Calculated properties

compound, symmetry, case, functional, remark, formation energy from the elements [eV per atom], observed
Hg₂CsCl₅, I4/mcm, -, r2SCAN+rVV10, -, -1.2, -
RaTaN2, P4/nmm, -, r2SCAN+rVV10, -, -1.1, -
Cs2SiS3, C2/m, -, HSEsol, -, -1.3, -
PdAg₂Cl₄, P4/mmm, -, r2SCAN+rVV10, -, -0.6, -
CsNO₃, R3m, -, r2SCAN+rVV10, -, -1.1, "CsNO3 (P31): formation enthalpy -506 kJ/mol, or -1.049 eV/atom (298 K)"
TlLuTeSe, P21/m, -, r2SCAN+rVV10, -, -1.4, -
PdCd₂, I4/mmm, -, PET-OMat-S (machine-learned potential), doubtful: it includes the strain energy of another functional's geometry, -0.3, -
Ge₂NBr, -, free-standing 2D crystal, SevenNet-0 (machine-learned potential), -, -0.1, -
Mo₂N, P6₃/mmc, -, DFT (PBEsol), -, -0.4, "Mo2N (phase not stated): formation enthalpy -19.5 kcal/mol (298.15 K, combustion calorimetry)"
AgBiOI2, P21/m, -, DFT (PBEsol), -, -0.7, -
HgTe₂O₅, P2₁/c, -, r2SCAN+rVV10, -, -0.9, -
Hf2N2S, P-3m1, -, DFT (PBE), -, -1.7, -